DFT results

Q: What does r2SCAN give for PdGe2 [C2/m, #12]?
A: The avg. NN distance at the Pd site (11 neighbors) is 2.894 Å.